FeK4Te3 [C2/m, #12] by DFT-r2SCAN -> volume 43.3 Å³ per atom
Li8SiO6 [P63cm] by DFT-r2SCAN (remark: signs depend on the cell's orientation) -> piezoelectric strain coefficient (d15) -0.8 pC/N, piezoelectric strain coefficient (d31) -0.4 pC/N, piezoelectric strain coefficient (d33) -0.6 pC/N
In4ICl3 [Cmmm] by r²SCAN+rVV10 -> field gradient Vzz (I) 0.87 ×10²¹ V/m², field gradient's asymmetry (I) 0.52, quadrupole coupling size (I) 14.4 MHz, highest NQR line (I) 4.13 MHz
VAlCa2O5 [Cm, #8] by r²SCAN+U -> elastic constant (C44) 69.3 GPa, elastic constant (C55) 86.9 GPa, elastic constant (C66) 70.2 GPa, elastic constant (C15) 4.3 GPa, elastic constant (C25) 17.1 GPa, elastic constant (C35) 2.8 GPa
CaIn2O4 [Pnma] by DFT-r2SCAN -> largest acousto-optic figure of merit for longitudinal sound 1.46 10⁻¹⁵ s³/kg, largest Brillouin figure n⁷p²/ρv 28.8 10⁻⁹ m² s/kg, change of the mean refractive index with pressure -2.24 10⁻³ per GPa, largest stress-optic coefficient 2.94 per TPa
In12CuCa4 [Im-3m, #229] by DFT-r2SCAN (remark: metallic, and in good metals electrons carry most of the heat) -> bulk over shear modulus 2.03, longitudinal sound speed 3.51 km/s, transverse sound speed 1.92 km/s, mean sound speed 2.14 km/s, Debye temperature 218 K, minimum lattice thermal conductivity 0.48 W/(m K)
SnP2H8Br6 [Fm-3m, #225] by r²SCAN+rVV10 -> nearest neighbours (P–H) 1.40 Å, nearest neighbours (Sn–Br) 2.63 Å
HfTlCsF6 [P312, #149] by DFT-HSE06 -> calculated band gap 6.24 eV
WTiRb2N4 [I-4, #82], +2% biaxial strain in the (001) plane, other dimensions held by DFT-PBEsol -> hole mass (harmonic mean over directions) 0.665 m_e, energy relative to the unstrained cell 5.603 meV/atom, mean in-plane stress, positive in tension 2.300 GPa
Ga9Rh4La11 [Cmmm, #65] by DFT-r2SCAN -> density 7.14 g/cm³, energy above competing phases 41 meV/atom, cohesive energy 4.50 eV/atom, states at Fermi level 0.71 per eV per atom
PoO4Se [Ima2, #46] by DFT-r2SCAN -> electron density of states mass 1.4 m_e, effective density of conduction states at 300 K 4.1e+19 per cm³, distance to the next conduction band 0.23 eV, hole mass 1.9 m_e, hole density of states mass 5.4 m_e, effective density of valence states at 300 K 3.2e+20 per cm³
Fe8Co2Mn [C2/m, #12] by MEAM (force field) -> lowest optical phonon at the zone centre (negative if imaginary) 115.7 cm⁻¹
YAgTeS [R-3m] by r²SCAN+rVV10 -> distance to the next valence band 0.00 eV
TlFeO4C [Pbcm, #57] by r²SCAN+U -> volume 13.8 Å³ per atom
MnFe2CoNi2 [P4mm] by HSEsol -> density of states within about 0.2 eV of the Fermi level 0.408 states/eV per atom, spin polarisation near the Fermi level -52.47 %, largest spin moment on one atom 3.647 μB
ordered GaAs0.75P0.25 [P-43m, #215], n-type carriers by PBEsol on HSE06 bands -> density of states mass of all valleys at 300 K 0.086 m_e, effective density of states at 300 K 0.063 ×10¹⁹ per cm³, modelled Seebeck coefficient at 1e18 per cm3 at 300 K -150 μV/K, modelled highest power factor at 300 K 21 μW/(cm K²), electronic permittivity 10.6, static permittivity 12.6